Simulation summary

Within GGA-PBEsol, ZrO2 (Pca21) (strained +4.5% in shear between [010] and [100]) is found to have a theoretical VBM–CBM gap of 3.8 eV. In experiments on ZrO2 (phase not stated), the band gap is 5.8 eV (gate oxide).
Within HSE06 hybrid DFT, Cs2Na3LiF6 (C2) is found to have a theoretical VBM–CBM gap of 8.1 eV.
Within r2SCAN meta-GGA, Tl2RuOF5 (I4mm) is found to have a theoretical VBM–CBM gap of 1.2 eV.
ZrAl2SrO6 (R32) (in the BaAl2ZrO6 lattice) was studied in PBE0@PBE, where its theoretical VBM–CBM gap equals 6.0 eV.
GaPd6Se2 (I4mm) was studied in r2SCAN meta-GGA, where its theoretical VBM–CBM gap equals 0.0 eV.
Au2O7Te2 (Pba2) was studied in HSE06 hybrid DFT, where its theoretical VBM–CBM gap equals 2.6 eV.
Pu2PaTl3Te6 (C2/m) was studied in r2SCAN+rVV10, where its theoretical VBM–CBM gap equals 0.0 eV.
Within r2SCAN meta-GGA, AlZn2Ag (R-3m) is found to have a theoretical VBM–CBM gap of 0.0 eV.